Simulation summary

Formula, Symmetry, Case, Theory, Remark, Result, expt.
amorphous Se0.74As0.26, -, -, r2SCAN+rVV10, a learned potential made the glass, average Born dynamical charge of arsenic 1.71 e; average Born dynamical charge of selenium -0.60 e, -
MoTa2BaO6, "P-62m, hexagonal", -, G0W0 from r2SCAN (with r2SCAN's spin-orbit coupling added), -, computed Eg^dir (G0W0+SOC) 2.65 eV; computed difference between the direct and fundamental band gaps (G0W0+SOC) 0.27 eV, -
Al2SrSe4, "Cccm, orthorhombic", -, r2SCAN meta-GGA, -, temperature coefficient of the conduction band edge at room temperature (fixed lattice) -0.26 meV/K; zero-point renormalization of the conduction band minimum at fixed lattice parameters -58 meV; electron–phonon renormalisation of the conduction band minimum at room temperature with fixed lattice parameters -110 meV, -
half-Heusler TiPtGe, F-43m, -, DFT (PBEsol), -, cell volume per atom 17.3 Å³ per atom, -
YPSe3S, "P-1, triclinic", "(001) facet, Se-terminated, with SeS beneath, from the bulk band edges", HSE06 hybrid DFT, -, surface EA 4.23 eV, -
film of Nb3B4(001) [Immm] on AlSb(110) [F-43m], -, -, r2SCAN+rVV10 with HSE06 band edges, this method failed a lab check: a barrier's change between two metals on one substrate, Schottky barrier to the conduction band 1.01 eV; Schottky barrier to the valence band 0.540 eV, -
BeSnSb2, I-42d, at 600 K, r2SCAN+rVV10, -, phonon frequency at which cumulative κ_lat reaches 50% of the total 30 cm-1; phonon frequency at which cumulative κ_lat reaches 90% of the total 79 cm-1, -
α-TeO2, -, "molybdenum atom occupying a tellurium lattice site (Mo_Te), 12.5% Mo doping", r2SCAN meta-GGA, "doubtful: differences from other cells or methods may come from unequal k-meshes, smearings or other settings", maximum local spin moment 1.187 μB, -
"amorphous lanthanum-silicon-oxygen (18.2 at.% La, 18.2 at.% Si and 63.6 at.% O)", -, "ytterbium atom occupying a lanthanum site (Yb_La), site-to-site average", HSE06 hybrid DFT, this method failed its lab check; a learned potential made the glass; the carrier often lies away from the defect, donor level (0/+) above Ev 0.80 eV; donor level (0/+) below Ec 5.03 eV, -
amorphous S0.38Ge0.32Te0.18Se0.12, -, -, r2SCAN+rVV10, a learned potential made the glass, high-frequency dielectric constant 6.51; static permittivity εs 10.1, -
AuPd4Cr, "Pmmm, orthorhombic", -, r2SCAN meta-GGA, -, cell volume per atom 15.2 Å³ per atom, -
In2Sc3Se6, "C2/m, monoclinic", -, r2SCAN+rVV10, -, net magnetization 0.00 μB per atom, -
Mn4GaAl3, Pmmm, spins alternating (100) planes, MVS, -, net magnetization 0.00 μB per atom, -
diaspore (AlO(OH)), Pnma, at 600 K, r2SCAN meta-GGA, -, intragranular κ_lat along the a axis (grain size 100 nm) 7.9 W m⁻¹ K⁻¹; lattice thermal conductivity along the b axis within a single 100 nm grain 17 W m⁻¹ K⁻¹; lattice thermal conductivity along the c axis within a single 100 nm grain 7.1 W m⁻¹ K⁻¹, -
RuPS, "P2_1/c, monoclinic", "neutral sulfur vacancy defect (Vac_S), under sulfur-rich conditions", r2SCAN meta-GGA, -, total magnetic moment change ΔM 0.0 μB, -
In2Ag3Sc4, "C2/m, monoclinic", -, r2SCAN meta-GGA, -, interband imaginary permittivity ε″ at 0.5 eV 59; interband imaginary permittivity ε″ at 0.75 eV 41; interband imaginary permittivity ε″ at 1 eV 29; interband imaginary permittivity ε″ at 1.25 eV 23; interband imaginary permittivity ε″ at 1.5 eV 20; interband imaginary permittivity ε″ at 2 eV 18, -
In5As3S3, "Pmm2, orthorhombic", -, DFT (PBEsol), -, median photon energy of the optical transitions 3.811 eV, -
AlInN2(010) [Pmc2_1] [wurtzite (10-10)] on a CaTe(100) [Fm-3m] substrate, -, -, r2SCAN+rVV10, -, work of separation (WoS) 0.851 J/m2; smallest cross-interface atomic separation 2.38 Å; interface dipole Δ 0.594 eV, -
Bi2GaZr3Hf3, "P-62m, hexagonal", -, r2SCAN meta-GGA, -, bulk modulus B0 112 GPa, -
Ag3La4Sb8, "I-42m, tetragonal", -, r2SCAN+rVV10, -, 5d-projected electron count per La site in the occupied bands 2.2; occupied La 5d band center relative to the Fermi level -2.37 eV; 4f-projected electron count per La site in the occupied bands 0.2; occupied La 4f band center relative to the Fermi level -1.29 eV; 4d-projected electron count per Ag site in the occupied bands 9.8; occupied Ag 4d band center relative to the Fermi level -4.86 eV, -
ZnCrTiP3O12, "R3c, rhombohedral", -, r2SCAN+U, without LO-TO splitting, highest optical phonon frequency at Γ 1248 cm-1, -
Al4Ga3AgCa2, "P-4m2, tetragonal", "neutral aluminum self-interstitial (Al_i), 30-atom cell, chemical potentials of the pure elements", HSE06 hybrid DFT, doubtful: it includes the strain energy of another functional's geometry, formation energy E_f 2.00 eV, -
Ta5Co8, R-3m, -, r2SCAN meta-GGA, -, density of states at the Fermi energy including spin-orbit interaction 0.57 per eV per atom; cohesion energy calculated with SO coupling 5.80 eV/atom, -
Mn3P2O8, "P2_1/c, monoclinic", -, r2SCAN+U, -, G 37.7 GPa; Young's modulus 99.0 GPa; negative ratio of transverse to axial strain 0.31; calculated density 3.67 g/cm^3; bulk modulus 83.5 GPa; A^U 0.63, Mn3P2O8 (phase not stated): density = 3.798 g/cm³ (X-ray cell)
thiospinel Cr4FeCuS8, -, -, r2SCAN meta-GGA, -, average Bader volume of Cu 13.8 Å^3; average Bader volume of Fe 12.4 Å^3; average Bader volume of Cr 9.5 Å^3; average Bader volume of S 22.3 Å^3, -
RbAgO(110) [I4/mmm] on a SnO2(101) [P4_2/mnm] substrate, -, -, r2SCAN+rVV10, -, work of separation (WoS) 1.11 J/m2; smallest cross-interface atomic separation 2.13 Å; interface dipole Δ -4.32 eV, -
amorphous La51Al29Si20 oxide, -, -, r2SCAN meta-GGA, a learned potential made the glass, form. energy -3.411 eV/atom, -
TlAsF6, R-3, "(11-20) surface, 11.3 Å film", DFT (PBEsol), -, surface ionization potential 8.93 eV, -
AlGa7La2, "P-4m2, tetragonal", -, r2SCAN meta-GGA, -, average La Bader charge 1.45 e; average Ga Bader charge -0.55 e; average Al Bader charge 0.93 e, -
LaLiK2Br6, "P2_1/c, monoclinic", -, r2SCAN+rVV10, -, minimum lithium–bromine bond distance d_min 2.72 Å; minimum lanthanum–bromine bond distance d_min 2.92 Å; minimum potassium–bromine bond distance d_min 3.26 Å, -
GaPd4Sc2Y, "R-3m, rhombohedral", -, r2SCAN meta-GGA, "metallic, and in good metals electrons carry most of the heat", ratio of bulk modulus to shear modulus 3.32; compressional wave velocity 4.20 km/s; vt 1.95 km/s; average acoustic velocity 2.19 km/s; ΘD 248 K; minimum lattice thermal conductivity κ_min 0.65 W m⁻¹ K⁻¹, -
Ruddlesden–Popper V2Sr3O7, -, under uniaxial strain of +2.4% in the [100] direction, PBEsol+DMFT, -, computed band gap 0.00 eV, -